First-principles data

Within HSE, Y₂CS (space group Fd3̄m) is found to have a conventional cell volume (64 atoms) of 1207 Å³ and a volume per atom of 18.86 Å³.

SiSnO₄ (space group Cmmm) was studied in PET-OMAD-S (machine-learned potential), where its unit-cell volume equals 119.2 Å³ and its number of formula units Z equals 2.

Within r²SCAN, the Ta-Ni-Ga compound Ta₄NiGa (space group P4/mcc) is found to have a unit-cell volume of 193.9 Å³, a number of atoms in the cell of 12 and a volume per atom of 16.16 Å³.

Within r2SCAN+D3, zircon-type LuPO₄ is found to have a unit cell volume (24 atoms) of 272.9 Å³.